Simulation summary

CHGNet 0.3.0 (machine-learned potential) predicts that cubic Co2Zr (Fd-3m) has a unit cell volume (24 atoms) of 329.5 Å³.
PET-OMAD-S (machine-learned potential) gives zinc-blende cadmium(II) oxide a volume of the conventional unit cell (8 atoms) of 129.5 Å³.
r2SCAN meta-GGA gives orthorhombic VCdO3Cl (Pnma) a cell volume V (24 atoms) of 395.8 Å³.
r2SCAN+rVV10 gives tetragonal FeNa4S4 (P-42_1c) a volume of the unit cell (Z = 2) of 388.4 Å³.
MACE-MPA-0 (machine-learned potential) predicts that tetragonal aluminium sulphide (Al2S3) (I4_1md) has a unit cell volume (Z = 4) of 487.5 Å³.
PET-OMAD-S (machine-learned potential) predicts that pyrochlore lanthanum dititanate has a volume of the conventional unit cell (88 atoms) of 1124 Å³ and a volume per atom of 12.77 Å³.
r2SCANh gives Ge53Te (F-43m) a volume of the conventional unit cell (216 atoms) of 5026 Å³.
r2SCAN meta-GGA gives Ca2ZnAs2 (Ibam) a conventional cell volume of 472.8 Å³, a number of atoms in the cell of 20 and a volume per atom of 23.64 Å³.